First-principles data

crystal & method & energy of formation [eV/atom] \\
\hline
MoSi2-type Hf2Cu & r²SCAN & -0.2 \\